First-principles data

r²SCAN+rVV10 gives Sc4HfZrCo6 [I4/mmm] (remark: another spin order may be lower) a total spin moment per formula unit of 2.66 μB.

HSE06 predicts that Ca3WO6 [P21/c] has a total spin moment per formula unit of 0.00 μB.

HSE06 predicts that NiTi2O5 [Cmcm] has a total spin moment per formula unit of 0.00 μB.

r²SCAN gives Ti2VCoZnSi [P4/nmm] a total spin moment per formula unit of 0.93 μB.

r²SCAN predicts that Ti4MoSb [P3m1] has a total spin moment per formula unit of 0.00 μB.

r²SCAN predicts that Ta9B19N25 [P3] has a total spin moment per formula unit of 0.00 μB.

r²SCAN gives KWSbO6 [Ima2] a total spin moment per formula unit of 0.00 μB.

PBE+U predicts that Fe7PbO12 [C2/m] (remark: another spin order may be lower) has a total spin moment per formula unit of 5.78 μB.

r²SCAN+U predicts that Fe2VO5 [P21/c] has a total spin moment per formula unit of 0.00 μB.

MS-PBEl gives MnAl [P4/mmm] (remark: other calculations of this phase find no net moment) a total spin moment per formula unit of 2.53 μB.

r²SCAN predicts that Ru3O4 [C2221] has a total spin moment per formula unit of 0.00 μB.

r²SCAN gives SmIrIn [P-62m] (remark: 4f moments left out) a total spin moment per formula unit of 0.00 μB.

r²SCAN gives HfFe4Al8 [I4/mmm] a total spin moment per formula unit of 6.25 μB.

r²SCAN+rVV10 gives BaAu2(SO4)4 [C2/m] a total spin moment per formula unit of 0.00 μB.

r²SCAN+U gives MnFe2TcO6 [R3] a total spin moment per formula unit of 2.0 μB.

LDA gives CoSi [R-3m] a total spin moment per formula unit of 0.30 μB.